Simulation summary

RaNdFe2O5 (P4/mmm)
functional: r²SCAN
bulk modulus B: 145 GPa

NdB$_6$ (neodymium hexaboride) (Pm-3m)
functional: r2SCAN+rVV10
bulk modulus B: 184 GPa
measured: bulk modulus = 205 GPa (single crystal, 200 K, ultrasonic)

Al$_2$CuPt$_9$ (P4/mmm)
functional: r²SCAN
bulk modulus B: 246 GPa

SrCuIn3 (I4mm)
functional: r²SCAN
bulk modulus B: 53 GPa

CaMnSiO4 (Pnma)
functional: r2SCAN+U
bulk modulus B: 110 GPa

HfO$_6$Ti$_2$ (C2/m)
functional: r²SCAN
bulk modulus B: 174 GPa

CrPd12 (Im-3)
functional: GGA-PBEsol
remark: not the ground state
bulk modulus B: 185 GPa

LaIn2Ge (P4mm)
functional: r²SCAN
bulk modulus B: 57 GPa